Computed values

crystal	space group	method	result
La3Ni8Zn3	Immm	DFT-r2SCAN	electron occupation of the 5d subshell per lanthanum atom 2.5; mean energy of the filled lanthanum 5d states measured from the Fermi level -2.63 eV; electron occupation of the 4f subshell per lanthanum atom 0.2; mean energy of the filled lanthanum 4f states measured from the Fermi level -1.78 eV; electron occupation of the 3d subshell per nickel atom 8.9; mean energy of the filled nickel 3d states measured from the Fermi level -1.83 eV
Sm3Ni6Ga2	Im-3m	DFT-r2SCAN	electron occupation of the 5d subshell per samarium atom 2.4; mean energy of the filled samarium 5d states measured from the Fermi level -2.45 eV; electron occupation of the 3d subshell per nickel atom 8.9; mean energy of the filled nickel 3d states measured from the Fermi level -2.00 eV; electron occupation of the 4s subshell per gallium atom 1.2; mean energy of the filled gallium 4s states measured from the Fermi level -7.28 eV
CrPd6Ga	P4/mmm	DFT-r2SCAN	electron occupation of the 4p subshell per gallium atom 2.0; mean energy of the filled gallium 4p states measured from the Fermi level -3.97 eV
C10H16O10Zn	P-1	r2SCAN+rVV10	electron occupation of the 3d subshell per zinc atom 10; band center ε_3d − E_VBM of occupied Zn states -4.76 eV; electron occupation of the 1s subshell per hydrogen atom 0.5; band center ε_1s − E_VBM of occupied H states -6.97 eV; electron occupation of the 2p subshell per carbon atom 2.5; band center ε_2p − E_VBM of occupied C states -5.70 eV
CsLiHgF4	P2_1/m	DFT-r2SCAN	electron occupation of the 5p subshell per cesium atom 5.9; band center ε_5p − E_VBM of occupied Cs states -5.24 eV; electron occupation of the 5d subshell per mercury atom 9.9; band center ε_5d − E_VBM of occupied Hg states -3.51 eV; electron occupation of the 2p subshell per fluorine atom 5.8; band center ε_2p − E_VBM of occupied F states -1.67 eV
BaLaI4	C2/c	r2SCAN+rVV10	electron occupation of the 5p subshell per barium atom 6.0; mean energy of the filled barium 5p states measured from the Fermi level -15.97 eV; electron occupation of the 5d subshell per lanthanum atom 2.1; electron occupation of the 4f subshell per lanthanum atom 0.2; mean energy of the filled lanthanum 4f states measured from the Fermi level -2.73 eV; electron occupation of the 5p subshell per iodine atom 5.5
RbSF5	Pnma	DFT-r2SCAN	electron occupation of the 4p subshell per rubidium atom 6.0; band center ε_4p − E_VBM of occupied Rb states -8.09 eV; electron occupation of the 3p subshell per sulfur atom 1.8; band center ε_3p − E_VBM of occupied S states -6.24 eV; electron occupation of the 2p subshell per fluorine atom 5.4; band center ε_2p − E_VBM of occupied F states -3.68 eV
ZrPdCuSi2	I-4m2	DFT-r2SCAN	electron occupation of the 4d subshell per zirconium atom 3.2; mean energy of the filled zirconium 4d states measured from the Fermi level -2.54 eV; electron occupation of the 4d subshell per palladium atom 9.3; mean energy of the filled palladium 4d states measured from the Fermi level -4.53 eV; electron occupation of the 3d subshell per copper atom 9.7; mean energy of the filled copper 3d states measured from the Fermi level -3.79 eV
TiNiGa	P-6m2	DFT-r2SCAN	electron occupation of the 4p subshell per gallium atom 2.6; mean energy of the filled gallium 4p states measured from the Fermi level -3.11 eV
Mg2HfTa3N6	C2/m	DFT-r2SCAN	electron occupation of the 5d subshell per hafnium atom 2.3; mean energy of the filled hafnium 5d states measured from the Fermi level -4.98 eV; electron occupation of the 5d subshell per tantalum atom 3.2; mean energy of the filled tantalum 5d states measured from the Fermi level -4.37 eV; electron occupation of the 2p subshell per nitrogen atom 4.4; mean energy of the filled nitrogen 2p states measured from the Fermi level -5.33 eV
GaCrWO6	P4_2nm	r2SCAN+U	electron occupation of the 4s subshell per gallium atom 0.5; band center ε_4s − E_VBM of occupied Ga states -6.80 eV; electron occupation of the 4p subshell per gallium atom 0.7; band center ε_4p − E_VBM of occupied Ga states -4.96 eV; electron occupation of the 3d subshell per chromium atom 4.0; band center ε_3d − E_VBM of occupied Cr states -2.12 eV
Na3CrH6	R-3	DFT-r2SCAN	electron occupation of the 3d subshell per chromium atom 4.9; band center ε_3d − E_VBM of occupied Cr states -0.68 eV; electron occupation of the 1s subshell per hydrogen atom 1.4; band center ε_1s − E_VBM of occupied H states -1.81 eV